First-principles data

HSE06 run on F₃O₃V₂ (C2, monoclinic) finished: calculated electronic band gap = 2.78 eV
r2SCAN+U run on CeClH₂O₂ (P2₁/m, monoclinic) finished: m*_DOS (electrons) = 25 m_e, effective density of states in the conduction band at 300 K = 3.2e+21 per cm³, E(next same-spin CB) − E(lowest CB) = 0.00 eV, E_CBM(opposite spin) − E_CBM = 0.76 eV, DOS effective mass m*_DOS (holes) = 21 m_e, effective density of states in the valence band at 300 K = 2.4e+21 per cm³
r2SCAN run on IrSc₂ (Fd3̄m, cubic) finished: maximum phonon wavenumber = 302 cm⁻¹, average phonon wavenumber = 160 cm⁻¹, θ_D (from mean phonon frequency) = 306 K, largest gap in the phonon spectrum = 0 cm⁻¹, zero-point energy = 29.7 meV/atom, constant-volume specific heat (Cv, 298 K) = 0.250 J/(g K)
PBEsol run on Li2CdSiSe4 (I-4) finished: heat of formation = -0.80 eV/atom
r2SCAN run on CPdZr₂ (Cmcm, orthorhombic) finished: Re(ε) at 633 nm = 1.7, imaginary part of the dielectric constant at a wavelength of 633 nm = 20
LDA run on Au₄Hf₂SSe₅ (Pm, monoclinic) (remark: doubtful: it includes the strain energy of another functional's geometry) finished: heat of formation = -0.55 eV/atom
mBEEF run on B₂CY (Pmma, orthorhombic), constrained to the UB₂C lattice finished: electronic density of states near the Fermi level (within about 0.2 eV) = 0.227 states/eV per atom
r2SCAN+rVV10 run on Li₃SbSe₄ (I4̄2m, tetragonal) finished: electron effective mass in the ab plane = 0.68 m_e, electron effective mass along the c axis = 1.6 m_e